Computed values

U3Ta2NbC6 in C2/m by r2SCAN => nearest neighbours (Ta–C) 2.25 Å, nearest neighbours (Nb–C) 2.27 Å, nearest neighbours (U–C) 2.44 Å
ScPt<sub>5</sub> in Cmmm by r2SCAN => mean Bader charge (Sc) 1.72 e, mean Bader charge (Pt) -0.34 e
AuGa in Pnma by r2SCAN => energy of formation -0.22 eV/atom
B2 PdAl, +3.38% shear deformation between [110] and [001] by r2SCAN => lowest optical phonon at the zone centre (negative if imaginary) 216.3 cm⁻¹
HfTe<sub>2</sub>S in P2<sub>1</sub>/m by HSE06+D3(BJ) (remark: without LO-TO splitting) => top optical phonon 301 cm-1
BaHgBr4 in I41/a by r²SCAN+rVV10 shifted to the HSE06 gap => refractive index at long wavelengths 1.95, electronic permittivity 3.81, refractive index at 589 nm 2.03, birefringence at long wavelengths 0.040, birefringence at 589 nm 0.049, Abbe number 16
3R-GaSe, at p = 3 GPa by HSE06+D3 => change in volume -8.331 %
NbMoSi in P-62m by LDA (remark: doubtful: it includes the strain energy of another functional's geometry) => energy of formation -0.57 eV/atom